Conduction electrons in Sr6TiO8 (Fm-3m, cubic) was studied in r2SCAN + spin-orbit coupling, where its thermopower at 300 K for a doping level of 1e+18 cm⁻³ equals -630 μV K⁻¹, its thermopower at 300 K for a doping level of 1e+19 cm⁻³ equals -436 μV K⁻¹, its thermopower at 300 K for a doping level of 1e+20 cm⁻³ equals -260 μV K⁻¹ and its thermopower at 300 K for a doping level of 1e+21 cm⁻³ equals -114 μV K⁻¹. Cs2RbK2ReO6 (C2/m, monoclinic) was studied in DFT (r2SCAN), where its electron effective mass me* at 11° to [101] equals 0.83 m₀, its electron m* (∥ b) equals 1.0 m₀ and its electron effective mass me* at 14° to [10−1] equals 1.2 m₀. Within r2SCAN+rVV10 with HSE06 band edges, N replacing Se in Y2Se3 (Fddd, orthorhombic) (site 32h at 0.12 0.37 0.21, in the growth that favours it most) (remark: further charges may be stable) is found to have a formation energy with the Fermi level at midgap of 1.55 eV. Within DFT-PBEsol, Y2AlC (R-3m, rhombohedral) is found to have a θD^el of 347.0 K.